DFT results

* Sc$_2$NbCu (space group P4/mmm): r²SCAN average volume per atom 18.7 Å³/atom
* LaTeF (space group P-6m2): r²SCAN E(VB) − E(VB−1) 0.00 eV